Computed values

orthorhombic CsKPtTe₂ (cesium potassium platinum telluride) in Cmcm; optB86b-vdW; volume of the conventional unit cell (Z = 4): 723.2 Å³
monoclinic Sr₂Hg₄In₂BiSb in Cm; DFT (r2SCAN); volume of the conventional unit cell: 579.2 Å³; number of formula units Z: 2
orthorhombic Ca₃MgO₄ (calcium magnesium oxide) in Pmmm; rigid-ion Morse (force field); volume of the conventional unit cell (Z = 1): 101.8 Å³
trigonal LaAgZnAs₂ (lanthanum silver zinc arsenide) in P3m1; DFT (r2SCAN); volume of the conventional unit cell: 114.0 Å³; number of atoms in the cell: 5
trigonal W₂Ag intermetallic in P-3m1; DFT (LDA); volume of the conventional unit cell (Z = 1): 46.57 Å³; volume per atom: 15.52 Å³
NaGaTe2 in I-42d; hybrid DFT (HSE06); volume of the conventional unit cell (16 atoms): 545.2 Å³
rhombohedral Pb₄S₃Se in R-3m; PET-OMat-S (machine-learned potential); volume of the conventional unit cell (hexagonal axes): 666.6 Å³; number of formula units Z: 3
RaMgPH in P3m1; PET-MAD-S 1.6+D3(BJ) (machine-learned potential); volume of the conventional unit cell (Z = 1): 92.43 Å³
orthorhombic Ac₂NiPd intermetallic in Amm2; DFT (r2SCAN); volume of the conventional unit cell (8 atoms): 215.5 Å³
Ti2Pd2Co2ZnAl in P-4m2; r²SCAN+rVV10; volume of the conventional unit cell: 106.1 Å³; number of formula units Z: 1; volume per atom: 13.26 Å³
tetragonal Mn₂VF₆ (manganese vanadium fluoride) in P4₂/m; r²SCAN+U; volume of the conventional unit cell (Z = 2): 368.6 Å³
hexagonal cadmium diphosphide (CdP₂) in P6₃/mmc; hybrid DFT (HSE06); volume of the conventional unit cell: 134.0 Å³; number of atoms in the cell: 6
orthorhombic CaAu₁₀Ga₂ intermetallic in Fmmm; DFT (r2SCAN); volume of the conventional unit cell (Z = 4): 982.3 Å³
tetragonal ScRhPt₂ intermetallic in P4/mmm; DFT (LDA); volume of the conventional unit cell: 59.26 Å³; number of atoms in the cell: 4
hexagonal zirconium digermanide (ZrGe₂) in P6₂22; DFT (r2SCAN); volume of the conventional unit cell: 162.6 Å³; number of formula units Z: 3
orthorhombic GdFeC₂ (gadolinium iron carbide) in Amm2; DFT-PBEsol (remark: doubtful); volume of the conventional unit cell (Z = 2): 96.41 Å³